First-principles data

1. intermetallic BaPt₂In₃ (P6/mmm): r2SCAN E_form -0.6 eV per atom
2. intermetallic DyGaAl (P6₃/mmc): r2SCAN E_form -0.7 eV per atom
3. TiGeO₃ (R3̄): HSE06+D3 E_form -2.3 eV per atom
4. MoTe₂F (R3̄m): r2SCAN (remark: doubtful: the cell's symmetry or starting geometry may have kept it from a lower structure) E_form -0.4 eV per atom
5. potassium silver gold bromide K₄AgAuBr₁₀ (P4mm): PBEsol+D3(BJ) (remark: doubtful: it includes the strain energy of another functional's geometry) E_form -1.2 eV per atom
6. intermetallic BaSrMg₆Ag₄ (Pmmm), 1/1 superlattice: LAK (remark: doubtful: it includes the strain energy of another functional's geometry) E_form -0.1 eV per atom
7. barium iron plutonium oxide BaFePuO₆ (P3̄1c): r²SCAN+U E_form -2.4 eV per atom
8. Cu₂InGaSe₃S (Cm): PBEsol E_form -0.5 eV per atom
9. PdPoCl₂ (P2₁/m): r²SCAN+rVV10 E_form -0.7 eV per atom
10. intermetallic Pu₂Co (P6̄2m): r2SCAN (remark: doubtful: it relaxed to a cell whose proportions differ from the given one's by over 8%) E_form 0.0 eV per atom
11. titanium vanadium indium carbide TiVInC (P6̄m2): HSE06 E_form -0.6 eV per atom
12. MoO₀.₀₆₇Te₁.₉₃₃ (P6₃/mmc), random solid solution: r²SCAN+rVV10 E_form -0.3 eV per atom